First-principles data

Within PET-OMAD-S+D3(BJ) (machine-learned potential), hexagonal La2O2S (P-3m1) is found to have a volume of the conventional unit cell of 94.71 Å³ and a number of formula units Z of 1. mercury(II) oxide (No. 5) was studied in r²SCAN+D3(BJ), where its volume of the conventional unit cell (Z = 6) equals 194.6 Å³. MnCu4S5 (No. 82) was studied in GGA-PBEsol, where its unit cell volume equals 338.3 Å³, its number of atoms in the cell equals 20 and its volume per atom equals 16.92 Å³. VOs (No. 221) was studied in r²SCAN, where its unit cell volume (2 atoms) equals 27.26 Å³. Within r²SCAN, NiRh2Al3 (No. 164) is found to have a cell volume V of 76.98 Å³ and a number of atoms in the cell of 6. SnMg4O5 (No. 139) was studied in GGA-PBEsol, where its unit cell volume equals 223.8 Å³ and its number of atoms in the cell equals 20. Within r²SCAN, NaSr2Bi7 (No. 65) is found to have a unit cell volume (20 atoms) of 644.6 Å³ and a volume per atom of 32.23 Å³. Re3B (No. 63) was studied in HSE06+D3, where its unit cell volume (16 atoms) equals 189.9 Å³. CdZn3F8 (No. 12) was studied in GGA-PBEsol, where its unit cell volume equals 299.6 Å³, its number of formula units Z equals 2 and its volume per atom equals 12.48 Å³. Within r²SCAN+rVV10, Fe2Co (I4/mmm) is found to have a unit cell volume (Z = 2) of 68.38 Å³. Y2Ru2Si (No. 15) was studied in r²SCAN, where its unit cell volume (Z = 4) equals 392.4 Å³. 3R-zirconium dichloride (No. 160) was studied in PBE+D3, where its unit cell volume (hexagonal axes, 9 atoms) equals 190.3 Å³. Within r²SCAN+rVV10, Hf5Te4 (I4/m) is found to have a unit cell volume of 429.1 Å³, a number of formula units Z of 2 and a volume per atom of 23.84 Å³. Within GGA-PBEsol, CsK3H4 (No. 221) is found to have a cell volume V (8 atoms) of 198.9 Å³. Within rVV10, TaPt2S5Te (No. 8) is found to have a conventional cell volume of 387.3 Å³ and a number of formula units Z of 2. Ru2PtNi (No. 160) was studied in r²SCAN, where its volume of the unit cell (hexagonal axes, 12 atoms) equals 160.9 Å³. K3EuBi2S6 (C2/m) was studied in HSE, where its cell volume V (Z = 2) equals 652.2 Å³ and its volume per atom equals 27.17 Å³. Within r²SCAN, zinc telluride (No. 216) is found to have a volume of the unit cell (Z = 4) of 228.6 Å³. Within PBE+D3(BJ), CdSnO2 (No. 6) is found to have a unit cell volume (Z = 3) of 205.1 Å³. Within r²SCAN, ZrPd16Au8Zn11Al12 (P-3m1) is found to have a unit cell volume (48 atoms) of 713.8 Å³ and a volume per atom of 14.87 Å³. K2HgF2 (No. 129) was studied in r²SCAN, where its cell volume V equals 221.5 Å³, its number of formula units Z equals 2 and its volume per atom equals 22.15 Å³. Within PET-OMat-S (machine-learned potential), PtCu (No. 221) is found to have a volume of the unit cell (Z = 1) of 27.46 Å³. cesium tin triiodide (No. 12) was studied in r²SCAN, where its unit cell volume (20 atoms) equals 990.2 Å³ and its volume per atom equals 49.51 Å³. ScInS2 (No. 166) was studied in GGA-PBEsol, where its unit-cell volume (hexagonal axes) equals 258.5 Å³, its number of formula units Z equals 3 and its volume per atom equals 21.54 Å³. Ba2BeO3 (No. 2) was studied in r²SCAN, where its unit-cell volume (12 atoms) equals 186.6 Å³ and its volume per atom equals 15.55 Å³. Ga5PAs3Sb (No. 44) was studied in GGA-PBEsol, where its conventional cell volume equals 464.3 Å³ and its number of atoms in the cell equals 20. vanadium(V) oxide (No. 139) was studied in GGA-PBEsol, where its conventional cell volume equals 213.0 Å³ and its number of atoms in the cell equals 14. Within rev-vdW-DF2, Ta4SeS11 (No. 6) is found to have a unit-cell volume of 302.0 Å³ and a number of formula units Z of 1. Within HSE, Sr3Fe2PbO9 (No. 164) is found to have a unit cell volume of 186.7 Å³, a number of formula units Z of 1 and a volume per atom of 12.45 Å³. Li2AgP (No. 194) was studied in HSE, where its unit cell volume equals 124.5 Å³ and its number of formula units Z equals 2. Within r²SCAN+U, YFeGe2O7 (No. 14) is found to have a volume of the conventional unit cell of 533.7 Å³ and a number of formula units Z of 4. Within MACE-MPA-0 (machine-learned potential), B27-titanium monoboride is found to have a unit cell volume (Z = 4) of 83.81 Å³.